Computed values

r²SCAN gives Ti3Mo5 (space group Cmmm) a cell volume of 249.9 Å³ and a number of formula units Z of 2.

EAM (force field) predicts that Ni12 Pd1 Pt2 (space group C2/m) has a cell volume (30 atoms) of 351.1 Å³.

revTPSS gives sulvanite copper niobium selenide (space group P-43m) a cell volume (Z = 1) of 176.7 Å³.

GGA-PBEsol gives GaIn4As3N2 (space group Imm2) a cell volume (Z = 2) of 421.5 Å³.

GGA-PBEsol predicts that Ca1 Na1 P1 (space group Pmc21) has a cell volume (Z = 4) of 276.7 Å³.

HSE gives Al3 Co1 Y2 (space group Cm) a cell volume of 237.7 Å³ and a number of atoms in the cell of 12.

r²SCAN predicts that Bi1 C8 Pb1 Te6 Zr16 (space group Amm2) has a cell volume of 1174 Å³, a number of formula units Z of 2 and a volume per atom of 18.34 Å³.

HSE gives Ca1 In4 Pt6 Sr1 (space group P6/mmm) a cell volume of 248.2 Å³, a number of atoms in the cell of 12 and a volume per atom of 20.68 Å³.

GGA-PBE predicts that Ta2V2C3Si (space group R3m) has a cell volume (hexagonal axes, Z = 3) of 277.2 Å³.

SCAN predicts that BaTiS3 (space group R3m) has a cell volume (hexagonal axes) of 340.7 Å³ and a number of formula units Z of 3.

r²SCAN+rVV10 gives Li2BaSrN2 (space group P-3m1) a cell volume of 93.12 Å³ and a number of formula units Z of 1.

r²SCAN gives Co1 Ni2 O6 Ta1 (space group R3) a cell volume (hexagonal axes, Z = 3) of 306.3 Å³.

r²SCAN predicts that Al1 Bi1 O6 Pb2 (space group Fm-3m) has a cell volume (Z = 4) of 511.8 Å³.

HISS gives C1 Cu1 Ir1 La2 (space group P4/mmm) a cell volume (5 atoms) of 109.1 Å³ and a volume per atom of 21.83 Å³.

r²SCAN predicts that Cu1 Ga1 La2 Si1 (space group C2/m) has a cell volume of 465.2 Å³ and a number of atoms in the cell of 20.

HSE predicts that CaY2HfO6 (space group Cmm2) has a cell volume (20 atoms) of 298.2 Å³.